[RPBE] Sc2Co (I4/mcm, No. 140): m_spin(Sc) = 0.00 μB, m_spin(Co) = 0.00 μB